| crystal | space group | method | result |
|---|---|---|---|
| RbMg₄SbBi₂ | No. 123 | LDA | unit-cell volume (Z = 1) 242.1 Å³; volume per atom 30.26 Å³ |
| NaCaBiWO₆ | No. 146 | r2SCAN | unit-cell volume (hexagonal axes) 412.2 Å³; number of atoms in the cell 30 |